We ran DFT (r2SCAN) on Pt₄La₂GeP₃ [#115] and found that its mean La Bader volume is 20.1 Å3, its mean Pt Bader volume is 20.3 Å3, its mean Ge Bader volume is 14.5 Å3 and its mean P Bader volume is 15.9 Å3.
When SnCa₂S₄ [#65] is calculated with r²SCAN+rVV10, the mean Ca Bader volume is 13.2 Å3, the mean Sn Bader volume is 15.0 Å3 and the mean S Bader volume is 32.6 Å3.
We ran DFT (r2SCAN) on LaRhSi [Pnma] and found that its mean La Bader volume is 20.4 Å3, its mean Rh Bader volume is 20.7 Å3 and its mean Si Bader volume is 17.4 Å3.
When InZn₅Sr₂ [#63] is calculated with DFT (r2SCAN), the mean Sr Bader volume is 19.7 Å3, the mean Zn Bader volume is 21.2 Å3 and the mean In Bader volume is 35.4 Å3.
When AmFr₂B₂O₇ [#15] is calculated with DFT (r2SCAN), the mean Fr Bader volume is 39.7 Å3, the mean Am Bader volume is 14.2 Å3, the mean B Bader volume is 1.8 Å3 and the mean O Bader volume is 16.9 Å3.
When GaSr₃K₃Sb₄ [#186] is calculated with r²SCAN+rVV10, the mean K Bader volume is 24.1 Å3, the mean Sr Bader volume is 22.8 Å3, the mean Ga Bader volume is 19.5 Å3 and the mean Sb Bader volume is 56.8 Å3.
When Zn₃La [#63] is calculated with DFT (r2SCAN), the mean La Bader volume is 22.9 Å3 and the mean Zn Bader volume is 19.1 Å3.
When Au₃AgBa₃ [#44] is calculated with DFT (r2SCAN), the mean Ba Bader volume is 29.7 Å3, the mean Ag Bader volume is 28.5 Å3 and the mean Au Bader volume is 35.8 Å3.
When KLaCdBr6 [P-31c] is calculated with r²SCAN+rVV10, the mean K Bader volume is 22.1 Å3, the mean La Bader volume is 21.8 Å3, the mean Cd Bader volume is 17.0 Å3 and the mean Br Bader volume is 42.4 Å3.
When Ga₂Ca₃As₄ [#58] is calculated with DFT (r2SCAN), the mean Ca Bader volume is 14.3 Å3, the mean Ga Bader volume is 16.9 Å3 and the mean As Bader volume is 34.7 Å3.
We ran DFT (r2SCAN) on Mg6AuZn [I4/mmm] and found that its mean Mg Bader volume is 14.6 Å3, its mean Au Bader volume is 40.7 Å3 and its mean Zn Bader volume is 30.5 Å3.
When InAu₆Zr [#12] is calculated with DFT (r2SCAN), the mean Zr Bader volume is 12.9 Å3, the mean Au Bader volume is 19.7 Å3 and the mean In Bader volume is 15.7 Å3.